DFT-r2SCAN gives SrCaTiO₄ [No. 57] a cell volume V (28 atoms) of 363.7 Å³ and a volume per atom of 12.99 Å³.

DFT-r2SCAN predicts that Cu2NiIn [Cmcm] has a cell volume V (16 atoms) of 213.3 Å³.

DFT-r2SCAN predicts that Ni₆SiS₂ [No. 107] has a cell volume V of 214.9 Å³ and a number of atoms in the cell of 18.

DFT-r2SCAN predicts that AgSnAsS4 [Imma] has a cell volume V (Z = 4) of 620.8 Å³.

DFT (LDA) predicts that ZnGeO₂ [No. 8] has a cell volume V (Z = 4) of 190.4 Å³.

r2SCAN+rVV10 predicts that PdGa₂Br₈ [No. 12] has a cell volume V (22 atoms) of 681.6 Å³ and a volume per atom of 30.98 Å³.

r2SCAN+rVV10 predicts that GaNbSbO₅ [No. 164] has a cell volume V (Z = 2) of 238.7 Å³ and a volume per atom of 14.92 Å³.

MACE-MPA-0 (machine-learned potential) gives B20 PtAl [P213] a cell volume V (8 atoms) of 117.3 Å³ and a volume per atom of 14.66 Å³.